DFT results

| Crystal | Symmetry | Theory | Unit-cell volume [Å³] | Number of atoms in the cell |
|---|---|---|---|---|
| Al1 In1 S1 Se2 | Cc, #9 | PBEsol | 517.7 | 20 |